MgCsH₃ in R3̄m, rhombohedral, Ho-for-Mg substitution (HoMg), Wyckoff position 6c at (0, 0, 0.38) by r2SCAN with HSE06 band edges (remark: further charges may be stable) -> non-4f unpaired-electron count for net charge +1 0.00, non-4f unpaired-electron count for net charge 0 1